ordered Mg0.125Zn0.875O [P3m1], point defect O_i, optimal growth conditions for forming the defect by r2SCAN with HSE06 band edges (remark: further charges may be stable) => formation energy E_f of the defect with charge +1 for a Fermi level at the top of the valence band 2.12 eV, formation energy E_f of the defect with charge 0 for a Fermi level at the top of the valence band 2.91 eV, formation energy E_f of the defect with charge -1 for a Fermi level at the top of the valence band 5.50 eV, formation energy E_f of the defect with charge -2 for a Fermi level at the top of the valence band 7.94 eV
SrAgP [P6_3/mmc], point defect Cd_Ag, optimal growth conditions for forming the defect by r2SCAN with HSE06 band edges => formation energy E_f of the defect with charge +1 for a Fermi level at the top of the valence band 0.44 eV, formation energy E_f of the defect with charge 0 for a Fermi level at the top of the valence band 1.20 eV
half-Heusler ScPtSb, point defect V_Sb, optimal growth conditions for forming the defect by r2SCAN with HSE06 band edges (remark: further charges may be stable) => formation energy E_f of the defect with charge +2 for a Fermi level at the top of the valence band 3.98 eV, formation energy E_f of the defect with charge 0 for a Fermi level at the top of the valence band 3.30 eV, formation energy E_f of the defect with charge -1 for a Fermi level at the top of the valence band 3.56 eV, formation energy E_f of the defect with charge -2 for a Fermi level at the top of the valence band 4.05 eV, formation energy E_f of the defect with charge -3 for a Fermi level at the top of the valence band 5.01 eV
Na2Cu2ZrS4 [C2/m], point defect H_i, optimal growth conditions for forming the defect by r2SCAN with HSE06 band edges => formation energy E_f of the defect with charge +1 for a Fermi level at the top of the valence band 1.00 eV, formation energy E_f of the defect with charge 0 for a Fermi level at the top of the valence band 1.72 eV, formation energy E_f of the defect with charge -1 for a Fermi level at the top of the valence band 2.62 eV
Ba2Bi2O5 [P2_1/c], point defect V_Bi, optimal growth conditions for forming the defect by r2SCAN with HSE06 band edges => formation energy E_f of the defect with charge -3 for a Fermi level at the top of the valence band 6.50 eV
AgInGeTe4 [I-4], Sb on Ge's site, in the growth that favours it most by r2SCAN+rVV10 with HSE06 band edges (remark: further charges may be stable) => formation energy E_f of the defect with charge +1 for a Fermi level at the top of the valence band 0.25 eV, formation energy E_f of the defect with charge 0 for a Fermi level at the top of the valence band 0.99 eV
Sn2O(CN2) [Pccn], interstitial H, in the growth that favours it most by r2SCAN with HSE06 band edges => formation energy E_f of the defect with charge +1 for a Fermi level at the top of the valence band 0.50 eV, formation energy E_f of the defect with charge 0 for a Fermi level at the top of the valence band 2.06 eV, formation energy E_f of the defect with charge -1 for a Fermi level at the top of the valence band 2.64 eV
BiCoSe [P2_13], point defect V_Se, optimal growth conditions for forming the defect by r2SCAN with HSE06 band edges => formation energy E_f of the defect with charge 0 for a Fermi level at the top of the valence band 2.28 eV